Calculated properties

| Formula | Symmetry | System | Theory | Remark | Result | experimental value |
|---|---|---|---|---|---|---|
| AgC6F5 | Cmcm | S on F's site, site 8g at 0.24 0.4 0.25 | r2SCAN+rVV10 with HSE06 band edges | - | unpaired electrons (charge 0) 1; unpaired electrons (charge -1) 0.00 | - |
| GaAl7N8 | Cm | N on Al's site, site 4b at 0.25 0.25 0.5 | HSE06 | - | transition level above valence band (+2/+1) 1.16 eV; transition level below conduction band (+2/+1) 4.07 eV; transition level above valence band (+1/0) 2.25 eV; transition level below conduction band (+1/0) 2.98 eV; transition level above valence band (0/-1) 2.80 eV; transition level below conduction band (0/-1) 2.43 eV | - |
| C18H4F4N4S4 | P-1 | - | r2SCAN+rVV10 | - | mean Bader charge (C) 0.34 e; mean Bader charge (H) 0.13 e; mean Bader charge (N) -1.27 e; mean Bader charge (S) 0.29 e; mean Bader charge (F) -0.68 e | - |
| Ta2ZnN4 | Fd-3m | - | r²SCAN | - | field gradient Vzz (Zn) 0.00 ×10²¹ V/m²; field gradient Vzz (Ta) -4.69 ×10²¹ V/m²; field gradient's asymmetry (Ta) 0.00; quadrupole coupling size (Ta) 360 MHz; highest NQR line (Ta) 77.0 MHz; field gradient Vzz (N) 1.35 ×10²¹ V/m² | - |
| InOBr | Pmmn | - | r2SCAN+rVV10 | - | rms displacement along one axis at 298 K (In) 0.089 Å; rms displacement along one axis at 298 K (O) 0.094 Å; rms displacement along one axis at 298 K (Br) 0.143 Å | - |
| RuSc6Te2 | P-62m | - | r²SCAN | - | mean Bader charge (Sc) 1.25 e; mean Bader charge (Ru) -3.73 e; mean Bader charge (Te) -1.90 e | - |
| amorphous lanthanum hafnium oxide (Hf/(La+Hf) = 0.38) | - | - | r2SCAN+rVV10 | a learned potential made the glass; this method failed its lab check; its conductivities tend to be low | Allen-Feldman thermal conductivity at 300 K 0.740 W/(m K); thermal diffusivity at 300 K 0.334 mm²/s | - |
| Cs6TeBr4 | Cmcm | - | r2SCAN+rVV10 | - | mean Bader basin volume (Cs) 42.2 Å³; mean Bader basin volume (Te) 69.3 Å³; mean Bader basin volume (Br) 48.5 Å³ | - |
| Zr3C | R-3m | - | r²SCAN | - | resistivity at 300 K (a) 62 μΩ cm; resistivity at 300 K (c) 52 μΩ cm | - |
| C8H18S2Te | C2/c | - | r2SCAN+rVV10 | - | electron density of states mass 4.2 m_e; effective density of conduction states at 300 K 2.1e+20 per cm³; distance to the next conduction band 0.63 eV; hole mass 19 m_e; hole density of states mass 8.9 m_e; effective density of valence states at 300 K 6.7e+20 per cm³ | - |
| LuKP2S6 | P-1 | - | r²SCAN | - | electron effective mass 1.60 m_e | - |
| sigma-Ta2Al | P42/mnm | - | GGA-PBEsol | - | lattice constant a 9.849 Å; lattice constant c 5.164 Å | a = 9.828, c = 5.232 Å (Nb2Al type) |
| Fe4Sc4Ge7 | I4/mmm | - | r²SCAN | - | bulk modulus 111 GPa | - |
| V2MoFe | F-43m | - | MACE-MPA-0 (machine-learned potential) | - | lowest optical phonon at the zone centre (negative if imaginary) 206.4 cm⁻¹ | - |
| Ga4Rh2NiCa | R-3m | - | r²SCAN | - | unscreened plasma energy of free electrons 4.46 eV; least unscreened plasma energy over polarisations 2.06 eV; lowest plasmon 14.58 eV; plasmonic quality −ε1/ε2 at 633 nm 0.50; sunlight absorbed by an opaque piece 41 %; daylight through a 10 nm film 36 % | - |
| In2ZnSe3S | P1 | conduction electrons | r2SCAN + SOC | - | Seebeck coefficient at 600 K (doping 1e+18 per cm³) -357 μV/K; Seebeck coefficient at 600 K (doping 1e+19 per cm³) -174 μV/K; Seebeck coefficient at 600 K (doping 1e+20 per cm³) -56 μV/K | - |